DFT results

Task: estimate the PBEsol result for Cs2PdF6 [Fm-3m].
Answer: cell volume V 714.5 Å³, number of atoms in the cell 36 and volume per atom 19.85 Å³

Task: estimate the r2SCAN+rVV10 result for SnZrTiS6 [R3].
Answer: cell volume V (hexagonal axes, Z = 3) 591.3 Å³

Task: estimate the SOGGA result for Sr4SnTe5 [R-3m].
Answer: cell volume V (hexagonal axes) 1047 Å³, number of formula units Z 3 and volume per atom 34.89 Å³

Task: estimate the PET-OMAD-S (machine-learned potential) result for HfSe2 [P21/c].
Answer: cell volume V 265.5 Å³ and number of atoms in the cell 12